Computed values

Crystal & Symmetry & Method & Result \\
\hline
zinc-blende Sn$_{0.5}$Ge$_{0.5}$ & - & GFN1-xTB (tight binding) & unit cell volume 226.2 Å³; number of atoms in the cell 8 \\
La$_2$ZrO$_5$ & Pnma & DFT-HSE06 & unit-cell volume (Z = 4) 497.6 Å³; volume per atom 15.55 Å³ \\